Computed values

WCuAl (space group #74) by PBEsol => cell volume 158.7 Å³, number of atoms in the cell 12, volume per atom 13.22 Å³